Calculated properties

C9H6BrNO [P21/c] by r2SCAN+rVV10 → E_above_hull 389 meV/atom, cohesive energy 5.13 eV atom⁻¹, volumetric mass density 1.91 g/cm3
Sr5Ca2Mg [Pbam, #55] by DFT (r2SCAN) → E_above_hull 68 meV/atom, cohesive energy 1.82 eV atom⁻¹, volumetric mass density 2.33 g/cm3
Cd2PdPuO6 [C2/m, #12] by DFT (r2SCAN) → E_above_hull 84 meV/atom, cohesive energy 4.33 eV atom⁻¹, volumetric mass density 8.01 g/cm3, formation enthalpy with spin-orbit coupling -1.722 eV atom⁻¹
Mg2Mn3O8 [R3m, #160] by r2SCAN+U → E_above_hull 62 meV/atom, volumetric mass density 4.06 g/cm3
Ac2NiNpO8 [P-1, #2] by r2SCAN+U → E_above_hull 98 meV/atom, volumetric mass density 8.10 g/cm3, formation enthalpy with spin-orbit coupling -2.824 eV atom⁻¹
Ba2(OH)2IBr [P3m1, #156] by DFT (r2SCAN) → E_above_hull 29 meV/atom, cohesive energy 4.24 eV atom⁻¹, volumetric mass density 4.25 g/cm3, formation enthalpy with spin-orbit coupling -2.111 eV atom⁻¹
C17H13Cl2NO4 [P-1] by r2SCAN+rVV10 → E_above_hull 294 meV/atom, cohesive energy 5.09 eV atom⁻¹, volumetric mass density 1.59 g/cm3
RbKPdSe2 [Imm2, #44] by r2SCAN+rVV10 → E_above_hull 6 meV/atom, cohesive energy 3.36 eV atom⁻¹, volumetric mass density 4.66 g/cm3